Simulation summary

r2SCAN meta-GGA run on YBi2Cu3O3Se3 (space group Pmmn) finished: magnetic moment = 0.00 μB per atom
r2SCAN+rVV10 run on NiCo3S4 (space group P-3m1) finished: magnetic moment = 0.24 μB per atom
MACE-MPA-0 (machine-learned potential) run on Mg2DyIn3 (space group Cmmm) finished: formation energy = -0.28 eV per atom
HSE06 hybrid DFT run on Sb3O4Cl(210) surface (space group P2/c), SbOCl termination above Sb, from the bulk band edges finished: surface ionization energy = 6.69 eV
r2SCAN+U run on Ca4ZnCoSi4O14 (space group P-4) finished: energy above hull = 11 meV/atom, density = 3.37 g/cm³
r2SCAN+rVV10 run on SiOF2 (space group Pbcm) finished: volume = 13.0 Å³ per atom
r2SCAN+rVV10 run on ordered Cs0.5Rb1.5TlBr3 (space group C2/m) finished: electron mass (along b) = 0.39 m_e, electron mass (normal to the ab plane) = 0.63 m_e, electron mass (along a) = 1.4 m_e
r2SCAN meta-GGA run on La2Ni2GeP (space group P-6m2) finished: plasma frequency = 2.90 eV, rms Fermi velocity = 3.66 ×10⁵ m/s, resistivity times mean free path = 25.3 ×10⁻¹⁶ Ω m², lowest plasma frequency = 0.88 eV, highest plasma frequency = 3.50 eV, resistivity times mean free path along best axis = 18.1 ×10⁻¹⁶ Ω m²
DFT (PBEsol) run on ordered KAlSe0.5S1.5 (space group Cm) finished: hole mass (harmonic mean over directions) = 0.677 m_e, shear modulus (Hill average) = 34.24 GPa, Young's modulus (Hill average) = 85.16 GPa, highest zone-centre vibration of the computed cell = 415.2 cm⁻¹, Poisson's ratio (Hill average) = 0.244, longitudinal speed of sound in a polycrystal = 5.759 km/s
r2SCAN+rVV10 run on Ba2AuInTe5 (space group Cmc21) finished: field gradient Vzz (In) = 0.64 ×10²¹ V/m², field gradient's asymmetry (In) = 0.95, quadrupole coupling size (In) = 12.0 MHz, highest NQR line (In) = 1.85 MHz
r2SCAN+rVV10 run on Sr3Au2Bi2 (space group C2/m) finished: mean Bader basin volume (Sr) = 20.7 Å³, mean Bader basin volume (Au) = 31.1 Å³, mean Bader basin volume (Bi) = 46.6 Å³
r2SCAN meta-GGA run on CuMgVO4 (space group Cmcm) finished: energy above hull = 19 meV/atom, cohesive energy = 5.37 eV/atom, density = 4.39 g/cm³
TASK run on Ag2CdSiTe3Se (space group P1) finished: theoretical excess of the least direct gap over the band gap in TASK = 0.00 eV
r2SCAN meta-GGA run on LaYIn2 (space group Pmmm) finished: field gradient Vzz (In) = -11.0 ×10²¹ V/m², field gradient's asymmetry (In) = 0.19, quadrupole coupling size (In) = 206 MHz, highest NQR line (In) = 34.2 MHz
r2SCAN + SOC run on BiSiTe3 (space group P-31m), mobile holes (h⁺) (remark: The undoped crystal's own electrons and holes change the coefficient by 10 μV/K or more up to 10¹⁹ per cm³ at 600 K and up to 10¹⁹ at 900 K, and the second set's often at heavier doping and lower temperature too. Those values, of which some even have their sign reversed, hang on the gap, and on giving electrons and holes the same relaxation time. r2SCAN usually makes a gap too narrow. HSE06 gives these bands a gap of 0.34 eV) finished: highest power factor over relaxation time (300 K) = 9.4 ×10¹⁰ W/(m K² s), highest power factor over relaxation time (600 K) = 25 ×10¹⁰ W/(m K² s), highest power factor over relaxation time (900 K) = 42 ×10¹⁰ W/(m K² s)
r2SCAN meta-GGA run on Gd2Co2Al (space group Immm) finished: elastic constant (C11) = 131 GPa, elastic constant (C12) = 70.6 GPa, elastic constant (C13) = 55.8 GPa, elastic constant (C22) = 125 GPa, elastic constant (C23) = 58.9 GPa, elastic constant (C33) = 98.0 GPa
r2SCAN meta-GGA run on Na4ScIn3Si8O24 (space group C2) finished: energy above hull = 0.0 meV/atom, cohesive energy = 5.79 eV/atom, density = 3.91 g/cm³
r2SCAN+U run on CrSb3(PO4)6 (space group R3) finished: sizes of spin moments (with spin-orbit coupling, Cr) = 2.43 μB, net spin moment (with spin-orbit coupling) = 3.00 μB per formula unit
r2SCAN meta-GGA run on LaMoO4F (space group P21/c) finished: shear modulus = 26.0 GPa, Young's modulus = 69.6 GPa, Poisson ratio = 0.34, density = 4.70 g/cm³, hydrostatic bulk modulus = 70.0 GPa, universal anisotropy index = 0.47
r2SCAN meta-GGA run on Zn2Ga3Al2 (space group Immm) finished: permittivity at 633 nm (ε1) = -37, permittivity at 633 nm (ε2) = 35
r2SCAN+rVV10 run on NbTeSe4 (space group C2/c) finished: plasma frequency = 1.86 eV, rms Fermi velocity = 2.95 ×10⁵ m/s, resistivity times mean free path = 49.6 ×10⁻¹⁶ Ω m², lowest plasma frequency = 1.18 eV, highest plasma frequency = 2.72 eV, resistivity times mean free path along best axis = 26.8 ×10⁻¹⁶ Ω m²
r2SCAN + SOC run on ordered GeSe0.25S0.75 (space group P-1), mobile holes (h⁺) (remark: The undoped crystal's own electrons and holes change the coefficient by 10 μV/K or more up to 10¹⁸ per cm³ at 900 K, and the second set's often at heavier doping and lower temperature too. Those values hang on the gap, and on giving electrons and holes the same relaxation time. r2SCAN usually makes a gap too narrow. HSE06 gives these bands a gap of 1.60 eV) finished: Seebeck coefficient at 900 K (doping 1e+18 per cm³) = 682 μV/K, Seebeck coefficient at 900 K (doping 1e+19 per cm³) = 506 μV/K, Seebeck coefficient at 900 K (doping 1e+20 per cm³) = 313 μV/K, Seebeck coefficient at 900 K (doping 1e+21 per cm³) = 143 μV/K
r2SCAN meta-GGA run on ordered Ba0.8Sr0.2H2 (space group R-3m) finished: mean Bader basin volume (Ba) = 29.2 Å³, mean Bader basin volume (Sr) = 21.1 Å³, mean Bader basin volume (H) = 16.2 Å³
DFT (PBEsol) run on SrSnSSe (space group Pmm2) (remark: doubtful: the gap is so narrow that the bands may be inverted) finished: hole mass (harmonic mean over directions) = 0.078 m_e